First-principles data

optB88-vdW run on tetragonal Cu2MnSiSe4 in No. 121 finished: formation energy from the elements = -0.31 eV/atom
r2SCAN+rVV10 with HSE06 band edges run on 6H SiC(0001)B on top of trigonal CaMg2N2(0001) finished: VBO (SiC − CaMg2N2) = -0.72 eV, CBO (SiC − CaMg2N2) = -1.11 eV
r2SCAN+rVV10 run on orthorhombic CsNiUS3 in No. 63 finished: DOS at the Fermi level = 0.27 per eV per atom
r2SCAN+rVV10 with HSE06 band edges run on orthorhombic Mg4Se3S in No. 31, Al_Mg defect, site 2a at 0 0.83 0.48, in the growth that favours it most (remark: further charges may be stable) finished: E_form at the VBM (q = +1) = -2.35 eV, E_form at the VBM (q = -1) = 5.20 eV
r2SCAN+rVV10 run on triclinic C16H12BrN3S in No. 2 finished: mean atoms-in-molecules (AIM) charge on C = 0.13 e, mean atoms-in-molecules (AIM) charge on N = -1.32 e, mean atoms-in-molecules (AIM) charge on S = 1.45 e, mean atoms-in-molecules (AIM) charge on Br = -0.07 e
r²SCAN run on cubic ZrFe4Ir in No. 216 finished: mean atoms-in-molecules (AIM) charge on Zr = 1.65 e, mean atoms-in-molecules (AIM) charge on Fe = -0.09 e, mean atoms-in-molecules (AIM) charge on Ir = -1.31 e
r2SCAN+rVV10 with HSE06 band edges run on bcc Ta(111) on top of cubic SrF2(111) (remark: this method failed a lab check: a barrier's change between two metals on one substrate) finished: electron injection barrier = 1.78 eV, hole injection barrier = 7.30 eV
AM05 run on tetragonal Co2PdFe9 in No. 123 finished: net magnetization = 2.25 μ_B/atom
r2SCAN+U+rVV10 run on CoMn3O8 in R-3m finished: upper limit of the phonon spectrum = 695 cm⁻¹, highest zone-centre LO frequency = 695 cm⁻¹, DOS-weighted average phonon frequency ωav = 447 cm⁻¹, Debye temperature from the mean lattice vibrational frequency = 857 K, largest phonon DOS gap = 0 cm⁻¹, ZPVE = 83.0 meV atom⁻¹
r2SCAN+rVV10 run on cubic PdCu3(100) deposited on tetragonal BiOF(001) (remark: this method failed a lab check: work of separation) finished: interface separation energy = 1.08 J/m²
the RPA on formation and cohesion (on r2SCAN's orbitals) run on β-elemental tin (remark: from white Sn) finished: RPA formation energy = 0.01 eV/atom; vs experiment: Sn (gray, Fd-3m): formation enthalpy -2.1 kJ/mol (298 K, relative to white Sn)
TASK run on rhombohedral AgSCO3F3 in No. 148, atomically thin sheet, 1 layer finished: surface IP = 6.91 eV